Calculations on ScAgS2 (P-3m1, trigonal) with r2SCAN+rVV10 yield a computed E_gap of 1.19 eV.
Calculations on Y3Zn4Ga2 (C2/m) with r2SCAN meta-GGA yield a density of states at the Fermi level of 0.57 per eV per atom.
Calculations on Ba incorporated on the Al site in a-AlHfO (atomic ratio Al:Hf:O = 25:12.5:62.5) with HSE06 hybrid DFT (remark: this method failed its lab check; a learned potential made the glass) yield a SD of the (0/-1) level above E_V over sites of 0.29 eV.
With r2SCAN+rVV10, we obtain for tetragonal NbPd3(112) on top of rhombohedral La4Ti3O12(0001) a closest atomic contact across the interface of 1.97 Å and an interface dipole Δ of 2.86 eV.
With r2SCAN meta-GGA, we obtain for Al16Os7Sc6 (Fm-3m, cubic) an electric field gradient V_zz at Sc of 5.83 ×10²¹ V/m², an EFG asymmetry (Sc) of 0.00, a Sc NQCC (absolute value) of 31.0 MHz and a highest nuclear quadrupole resonance frequency of scandium of 6.65 MHz.
With PBEsol+D3(BJ), we obtain for Ba2KO6Br (Fm-3m, cubic) a formation energy of -1.55 eV atom⁻¹.
With r2SCAN meta-GGA, we obtain for Al3AuPdNiZr3 (P-6, hexagonal) a reflectance at a wavelength of 450 nm of 51 %, a reflectance at a wavelength of 550 nm of 53 %, a reflectance at a wavelength of 633 nm of 54 % and a reflectance at a wavelength of 650 nm of 55 %.
With r2SCAN meta-GGA, we obtain for Ga3Rh2Sr (P6/mmm, hexagonal) an electric field gradient V_zz at Sr of 15.1 ×10²¹ V/m², an EFG asymmetry (Sr) of 0.00, a Sr NQCC (absolute value) of 112 MHz, a highest nuclear quadrupole resonance frequency of strontium of 18.6 MHz, an electric field gradient V_zz at Rh of 6.35 ×10²¹ V/m² and an EFG asymmetry (Rh) of 0.00.
Calculations on the Hf3Ba4O10(100) surface (I4/mmm, tetragonal) (top layer Hf3Ba4O10, then Hf3Ba4O10) with r2SCAN meta-GGA yield a surface energy of 1.14 J/m².
With SevenNet-l3i5 (machine-learned potential), we obtain for Sc6Se5S (P-62m, hexagonal) a Voigt–Reuss–Hill shear modulus of 34.48 GPa, a polycrystalline Young's modulus (Hill) of 90.77 GPa, a highest Γ-point phonon frequency of the simulation cell of 296.8 cm⁻¹, an enthalpy of mixing ΔH_mix from the P63/mmc end members ScS and ScSe of -4.042 meV per atom, a polycrystalline Poisson's ratio ν (Hill average) of 0.316 and a longitudinal wave velocity of the polycrystalline aggregate of 5.209 km s⁻¹.
Calculations on lead diiodide (PbI2) (P63mc, hexagonal) with r2SCAN+rVV10 yield a hole effective mass in the ab plane of 1.4 mₑ and a hole eff. mass (c direction) of 0.81 mₑ.
With r2SCAN+rVV10, we obtain for C22H18Cl2N2Pd (P-1, triclinic) a Pugh's ratio B/G of 2.42, a speed of sound (longitudinal) of 3.14 km s⁻¹, a transverse elastic wave velocity v_t of 1.62 km s⁻¹, a Debye sound velocity v_D of 1.81 km s⁻¹, a characteristic Debye temperature Θ of 246 K and a glass limit of κ_lat of 0.74 W m-1 K-1.
With r2SCAN meta-GGA, we obtain for AgPdRhO4 (Imma) a lattice vibrational free energy at 50 K of 66 meV per atom, a lattice vibrational free energy at 100 K of 64 meV per atom, a lattice vibrational free energy at 200 K of 54 meV per atom, a lattice vibrational free energy at 298 K of 37 meV per atom, a lattice vibrational free energy at 600 K of -50 meV per atom and a lattice vibrational free energy at 1000 K of -221 meV per atom.
With r2SCAN meta-GGA, we obtain for Ti2VNi (P4/mmm) an average spin moment per V atom including induced moments of 0.89 Bohr magnetons.
Calculations on C8H14Cl2N2O2Pd (P-1, triclinic) with HSE06 hybrid DFT yield a computed E_gap of 4.10 eV.
With r2SCAN+U shifted to the HSE06 gap, we obtain for MnSrSeO6 (P312, trigonal) a direct absorption onset at α = 1 μm⁻¹ of 4.20 eV, a computed absorption threshold measured from the band-gap energy of 0.13 eV, a direct absorption onset at α = 10 μm⁻¹ of 4.38 eV, an optical absorption coefficient for vertical transitions at a wavelength of 589 nm of 0.00 per μm and a photovoltaic efficiency limit of a 0.5 μm film from direct optical transitions of 0.0 %.
Calculations on CrTiN2 (Pm) (on the lattice of CrWN2) with r2SCAN meta-GGA yield a net magnetization of 0.20 Bohr magnetons per atom.
Calculations on electrons in BiInTa2O8 (P-1) with HSE06 + SOC yield a S (300 K, doping 1e+18 cm⁻³) of -690 uV/K, a S (300 K, doping 1e+19 cm⁻³) of -492 uV/K, a S (300 K, doping 1e+20 cm⁻³) of -295 uV/K and a S (300 K, doping 1e+21 cm⁻³) of -106 uV/K.
Calculations on CeRhSi3 (I4mm) with r2SCAN meta-GGA yield a theoretical density of 6.22 g/cc, a decomposition energy ΔE_d (compound minus competing phases) of -46 meV per atom, an E_coh per atom of 5.54 eV atom⁻¹ and a DOS(E_F) of 0.41 per eV per atom.
Calculations on Ru3NbTi2 (P4/mmm, tetragonal) with r2SCAN meta-GGA yield an electric field gradient V_zz at Ti of -0.51 ×10²¹ V/m², an EFG asymmetry (Ti) of 0.00, a Ti NQCC (absolute value) of 3.04 MHz, a highest nuclear quadrupole resonance frequency of titanium of 0.651 MHz, an electric field gradient V_zz at Nb of 1.76 ×10²¹ V/m² and an EFG asymmetry (Nb) of 0.00.
With r2SCAN meta-GGA, we obtain for Zr3Nb2MoO (Fd-3m) (spin-orbit: if heavy) an ω_log (r2SCAN, with any SOC correction) of 19.3 meV, a clean-limit London penetration depth (r2SCAN, with any spin-orbit correction) of 104 nm, a clean-limit coherence length (r2SCAN, with any SOC correction) of 171 nm, a relative spread of the superconducting gap over the Fermi surface (r2SCAN, with any SOC correction) of 48 % and a r2SCAN λ⟨ω²⟩ with spin-orbit correction where applied of 235 meV².
Calculations on the Pd2CeAs2(101) surface (I4/mmm, tetragonal) (top layer Ce, then Pd) with r2SCAN meta-GGA yield a workfunction of 3.16 eV.
Calculations on C14H10CuI2O5 (P-1) with r2SCAN+rVV10 yield an average Bader volume of Cu of 9.2 Å³, an average Bader volume of H of 5.5 Å³, an average Bader volume of C of 10.4 Å³, an average Bader volume of O of 15.1 Å³ and an average Bader volume of I of 45.1 Å³.
With r2SCAN+rVV10 with HSE06 band edges, we obtain for Zn on the Te site in BeZnTe2 (Pmn21, orthorhombic) (site 2a at 0 0.1 0.38, in the growth that favours it most) a charge-state +2 formation energy (E_F at the VB maximum) of 1.86 eV, a charge-state +1 formation energy (E_F at the VB maximum) of 2.24 eV, a charge-state 0 formation energy (E_F at the VB maximum) of 2.95 eV, a charge-state -1 formation energy (E_F at the VB maximum) of 4.16 eV, a charge-state -2 formation energy (E_F at the VB maximum) of 6.05 eV and a charge-state -3 formation energy (E_F at the VB maximum) of 8.84 eV.